{"compound": "rhombohedral Y₃In₃TiTe₈", "space_group": "No. 166", "method": "r2SCAN+rVV10", "rms displacement at 298 K (Y, c) [Å]": 0.114, "rms displacement at 298 K (Y, perpendicular to c) [Å]": 0.101, "rms displacement at 298 K (In, c) [Å]": 0.134, "rms displacement at 298 K (In, perpendicular to c) [Å]": 0.147, "rms displacement at 298 K (Ti, c) [Å]": 0.109, "rms displacement at 298 K (Ti, perpendicular to c) [Å]": 0.115}